First-principles data

orthorhombic HfZr₅GaSb₂ (Amm2) was studied in PET-OMAD-S (machine-learned potential), where its volume of the unit cell equals 382.2 Å³, its number of atoms in the cell equals 18 and its volume per atom equals 21.23 Å³.
orthorhombic KBi₂CuS₄ (Cmcm) was studied in r²SCAN+rVV10, where its volume of the conventional unit cell (32 atoms) equals 769.3 Å³.
Within r²SCAN, Sr2NiRh3 (R-3m) is found to have a unit cell volume (hexagonal axes, Z = 3) of 330.8 Å³.
Zr8FeNi3 (P422) was studied in EAM (force field), where its cell volume V equals 214.3 Å³, its number of formula units Z equals 1 and its volume per atom equals 17.85 Å³.
rock-salt zirconium monosulfide was studied in r²SCAN+rVV10, where its unit cell volume equals 141.4 Å³ and its number of formula units Z equals 4.
Within PET-OMat-S (machine-learned potential), VMoSi3Ge (Cm) is found to have a cell volume V of 164.3 Å³, a number of atoms in the cell of 12 and a volume per atom of 13.69 Å³.
orthorhombic ordered K₀.₅Rb₀.₅AgO₂ (Amm2) was studied in r²SCAN, where its conventional cell volume (16 atoms) equals 320.2 Å³.
La4Zn2N (Fd-3m) was studied in r²SCAN, where its volume of the conventional unit cell equals 2839 Å³ and its number of formula units Z equals 16.